Computed values

r²SCAN-L predicts that CuCNSe in P63mc has a cell volume of 158.5 Å³ and a number of atoms in the cell of 8.
GGA-PBEsol gives O6RhRuSr2 in R-3, no. 148 a cell volume (hexagonal axes, Z = 3) of 358.3 Å³ and a volume per atom of 11.94 Å³.
GGA-PBE predicts that Co12Fe5Y2 in R-3m, no. 166 has a cell volume (hexagonal axes) of 734.2 Å³ and a number of atoms in the cell of 57.
GGA-PBEsol gives HfS4Sr2 in I4/mmm, no. 139 a cell volume (14 atoms) of 350.7 Å³ and a volume per atom of 25.05 Å³.
r²SCAN predicts that Al20LaTi2 in Fd-3m, no. 227 has a cell volume (Z = 8) of 3146 Å³.
PET-OMat-S (machine-learned potential) predicts that AlInN3Y in Imm2, no. 44 has a cell volume (12 atoms) of 146.0 Å³ and a volume per atom of 12.17 Å³.
PET-MAD-S 1.6 (machine-learned potential) predicts that Ga4Ir2Sc3 in C2/m, no. 12 has a cell volume (Z = 2) of 305.9 Å³ and a volume per atom of 17.00 Å³.
r²SCAN predicts that O7Sc3Ta in C222_1, no. 20 has a cell volume of 512.6 Å³ and a number of formula units Z of 4.